{"formula": "Ag2NiY3", "sg": "#123", "xc": "GGA-PBEsol", "lowest zone-center optical phonon frequency (negative if imaginary) [1/cm]": 56.45}
{"formula": "AlGa5N2As4", "sg": "#8", "case": "[001] axis strained by +3%, remaining dimensions unchanged", "xc": "r²SCAN", "mean distance to the closest neighbouring atom [Å]": 2.185, "shortest As–neighbor distance in the first coordination shell [Å]": 2.387, "distance from As to its farthest first-shell neighbor [Å]": 2.605}
{"formula": "La4O4Se3", "sg": "Amm2", "case": "at 600 K", "xc": "r²SCAN", "median velocity of phonons carrying heat along the best-conducting direction [km s⁻¹]": 1.7, "median lifetime of phonons carrying heat along the best-conducting direction [ps]": 3.7}
{"formula": "Ni4PtFeMn4", "sg": "#83", "xc": "r²SCAN", "elastic constant C13 [GPa]": 115.9, "elastic constant C33 [GPa]": 230.4, "elastic constant C44 [GPa]": 100.5, "max. atomic spin moment ms [μB]": 3.881, "ν (Hill average)": 0.296, "vL (polycrystal) [km s⁻¹]": 5.352}
{"formula": "TaLiSi2N4", "sg": "#194", "xc": "r²SCAN", "formation energy from the elements [eV atom⁻¹]": -1.1}
{"formula": "AlZn2AgSe4", "sg": "#121", "case": "neutral Se-site vacancy, selenium chemical potential at its upper limit", "xc": "r²SCAN", "E_form [eV]": 3.1}
{"formula": "Zr3VFe4", "sg": "P4/mmm", "xc": "r²SCAN", "V atomic magnetic moment μ(V) [μB]": -1.81}
{"formula": "CeAgPb", "sg": "P63mc", "case": "Sb substituting for Pb, 1 in 12", "xc": "HSEsol", "density of electronic states g(E) within roughly 0.4 eV on either side of the Fermi level [states/eV per atom]": 0.180, "spin polarisation in the vicinity of the Fermi level [%]": 30.64, "total spin magnetic moment of the cell [μB]": 13.12, "max. atomic spin moment ms [μB]": 1.047}
{"formula": "C24H16Cl2CuN2O4", "sg": "#2", "xc": "r2SCAN+rVV10", "bulk modulus K [GPa]": 18}
{"formula": "Nb4Mo3Ni", "sg": "Pmmm", "xc": "optB86b-vdW", "density of electronic states g(E) within roughly 0.2 eV on either side of the Fermi level [states/eV per atom]": 0.947}
{"formula": "Sn3Au2Sr2", "sg": "#63", "xc": "r²SCAN", "shortest Au–Sn distance [Å]": 2.77, "shortest Sr–Sn distance [Å]": 3.35}
{"formula": "Sc2MgS4 thiospinel", "xc": "diffusion Monte Carlo on cohesion (with LDA's fixed nodes)", "DMC atomization energy per atom [eV atom⁻¹]": 5.06}
{"formula": "ZrCd2O4", "sg": "#74", "xc": "r²SCAN", "harmonic mean of the directional hole effective masses [m₀]": 1.501}
{"formula": "ilmenite SnMgO3", "xc": "HSE", "net magnetic moment μ [μB per atom]": 0.0}
{"formula": "Au8Zr", "sg": "#139", "xc": "r²SCAN", "dip position in the reflection spectrum [nm]": 530, "R at the reflectance dip [%]": 38}
{"formula": "Cu4TiHf", "sg": "#65", "xc": "r²SCAN", "Néel temperature [K]": 128, "magnetic transition temperature (MFA) [K]": 146, "magnon bandwidth [meV]": 99}